compound, symmetry, method, result
Au3 Nb1 Te4, P4̄3m, r2SCAN+rVV10, rms atomic displacement of gold per Cartesian direction at 0 K 0.041 Å; rms atomic displacement of niobium per Cartesian direction at 0 K 0.036 Å; rms atomic displacement of tellurium per Cartesian direction at 0 K 0.039 Å
F6 Mg1 Mn2, P4₂/mnm, r2SCAN+U, rms atomic displacement of magnesium per Cartesian direction at 0 K 0.051 Å; rms atomic displacement of manganese per Cartesian direction at 0 K 0.045 Å; rms atomic displacement of fluorine per Cartesian direction at 0 K 0.064 Å
SmEr3S6, P21/m, DFT-r2SCAN, rms atomic displacement of samarium per Cartesian direction at 0 K 0.035 Å; rms atomic displacement of erbium per Cartesian direction at 0 K 0.034 Å; rms atomic displacement of sulfur per Cartesian direction at 0 K 0.050 Å
monoclinic AlNbO₄, C2/m, DFT-r2SCAN, rms atomic displacement of aluminum per Cartesian direction at 0 K 0.044 Å; rms atomic displacement of niobium per Cartesian direction at 0 K 0.031 Å; rms atomic displacement of oxygen per Cartesian direction at 0 K 0.055 Å
LaSb3O9, Cmcm, DFT-r2SCAN, rms atomic displacement of lanthanum per Cartesian direction at 0 K 0.036 Å; rms atomic displacement of antimony per Cartesian direction at 0 K 0.028 Å; rms atomic displacement of oxygen per Cartesian direction at 0 K 0.055 Å
Sr6Te3SeS2, C2/m, r2SCAN+rVV10, rms atomic displacement of strontium per Cartesian direction at 0 K 0.044 Å; rms atomic displacement of tellurium per Cartesian direction at 0 K 0.040 Å; rms atomic displacement of selenium per Cartesian direction at 0 K 0.045 Å; rms atomic displacement of sulfur per Cartesian direction at 0 K 0.056 Å
cubic spinel Zn₂GeO₄, -, DFT-r2SCAN, rms atomic displacement of zinc per Cartesian direction at 0 K 0.041 Å; rms atomic displacement of germanium per Cartesian direction at 0 K 0.033 Å; rms atomic displacement of oxygen per Cartesian direction at 0 K 0.053 Å
4H-SnSe₂, P6₃mc, r2SCAN+rVV10, rms atomic displacement of tin per Cartesian direction at 0 K 0.039 Å; rms atomic displacement of selenium per Cartesian direction at 0 K 0.043 Å
Eu1 O6 Rh1 Sr3, R3̄c, DFT-r2SCAN, rms atomic displacement of strontium per Cartesian direction at 0 K 0.039 Å; rms atomic displacement of europium per Cartesian direction at 0 K 0.031 Å; rms atomic displacement of rhodium per Cartesian direction at 0 K 0.030 Å; rms atomic displacement of oxygen per Cartesian direction at 0 K 0.058 Å
Sb2 Ti1, I4/mcm, DFT-r2SCAN, rms atomic displacement of titanium per Cartesian direction at 0 K 0.042 Å; rms atomic displacement of antimony per Cartesian direction at 0 K 0.036 Å
Cu2 O4 Zn1, Fd3̄m, DFT-r2SCAN, rms atomic displacement of copper per Cartesian direction at 0 K 0.035 Å; rms atomic displacement of zinc per Cartesian direction at 0 K 0.040 Å; rms atomic displacement of oxygen per Cartesian direction at 0 K 0.051 Å
Cu2 S5 Sr2 Zr1, C2/m, DFT-r2SCAN, rms atomic displacement of strontium per Cartesian direction at 0 K 0.047 Å; rms atomic displacement of copper per Cartesian direction at 0 K 0.051 Å; rms atomic displacement of zirconium per Cartesian direction at 0 K 0.041 Å; rms atomic displacement of sulfur per Cartesian direction at 0 K 0.051 Å
Ag3 S2 Se2 V1, Cmm2, r2SCAN+rVV10, rms atomic displacement of silver per Cartesian direction at 0 K 0.055 Å; rms atomic displacement of vanadium per Cartesian direction at 0 K 0.044 Å; rms atomic displacement of selenium per Cartesian direction at 0 K 0.049 Å; rms atomic displacement of sulfur per Cartesian direction at 0 K 0.056 Å
Al1 Ba3 H1 O4, Pnma, DFT-r2SCAN, rms atomic displacement of barium per Cartesian direction at 0 K 0.037 Å; rms atomic displacement of aluminum per Cartesian direction at 0 K 0.044 Å; rms atomic displacement of oxygen per Cartesian direction at 0 K 0.065 Å; rms atomic displacement of hydrogen per Cartesian direction at 0 K 0.158 Å
CoRh2O4, Fd-3m, r2SCAN+U, rms atomic displacement of cobalt per Cartesian direction at 0 K 0.040 Å; rms atomic displacement of rhodium per Cartesian direction at 0 K 0.029 Å; rms atomic displacement of oxygen per Cartesian direction at 0 K 0.050 Å
Hf1 Pt4 Sb4 Zr2, I4̄2m, DFT-r2SCAN, rms atomic displacement of hafnium per Cartesian direction at 0 K 0.029 Å; rms atomic displacement of zirconium per Cartesian direction at 0 K 0.033 Å; rms atomic displacement of platinum per Cartesian direction at 0 K 0.030 Å; rms atomic displacement of antimony per Cartesian direction at 0 K 0.033 Å
Ge1 Si7 Ti4, I2₁2₁2₁, DFT-r2SCAN, rms atomic displacement of titanium per Cartesian direction at 0 K 0.038 Å; rms atomic displacement of germanium per Cartesian direction at 0 K 0.038 Å; rms atomic displacement of silicon per Cartesian direction at 0 K 0.049 Å
Ag1 P2 Sc1 Se6, P3̄1c, r2SCAN+rVV10, rms atomic displacement of silver per Cartesian direction at 0 K 0.069 Å; rms atomic displacement of scandium per Cartesian direction at 0 K 0.050 Å; rms atomic displacement of phosphorus per Cartesian direction at 0 K 0.047 Å; rms atomic displacement of selenium per Cartesian direction at 0 K 0.046 Å
F5 Fe4 O3, Cmcm, r2SCAN+U, rms atomic displacement of iron per Cartesian direction at 0 K 0.040 Å; rms atomic displacement of oxygen per Cartesian direction at 0 K 0.056 Å; rms atomic displacement of fluorine per Cartesian direction at 0 K 0.061 Å
Ag1 La1 Se1 Sr1 Te2, Cmcm, r2SCAN+rVV10, rms atomic displacement of silver per Cartesian direction at 0 K 0.047 Å; rms atomic displacement of strontium per Cartesian direction at 0 K 0.049 Å; rms atomic displacement of lanthanum per Cartesian direction at 0 K 0.037 Å; rms atomic displacement of tellurium per Cartesian direction at 0 K 0.040 Å; rms atomic displacement of selenium per Cartesian direction at 0 K 0.044 Å
Ba6 S2 Se1 Te3, C2/m, r2SCAN+rVV10, rms atomic displacement of barium per Cartesian direction at 0 K 0.041 Å; rms atomic displacement of tellurium per Cartesian direction at 0 K 0.042 Å; rms atomic displacement of selenium per Cartesian direction at 0 K 0.047 Å; rms atomic displacement of sulfur per Cartesian direction at 0 K 0.059 Å
Ag3 P6 Si3 Sn2, I4̄3m, DFT-r2SCAN, rms atomic displacement of silver per Cartesian direction at 0 K 0.046 Å; rms atomic displacement of tin per Cartesian direction at 0 K 0.039 Å; rms atomic displacement of silicon per Cartesian direction at 0 K 0.048 Å; rms atomic displacement of phosphorus per Cartesian direction at 0 K 0.048 Å
C1 Ga1 V3, Cmcm, DFT-r2SCAN, rms atomic displacement of vanadium per Cartesian direction at 0 K 0.039 Å; rms atomic displacement of gallium per Cartesian direction at 0 K 0.038 Å; rms atomic displacement of carbon per Cartesian direction at 0 K 0.051 Å
Ba2 Ge1 O4, P2₁/m, DFT-r2SCAN, rms atomic displacement of barium per Cartesian direction at 0 K 0.041 Å; rms atomic displacement of germanium per Cartesian direction at 0 K 0.040 Å; rms atomic displacement of oxygen per Cartesian direction at 0 K 0.067 Å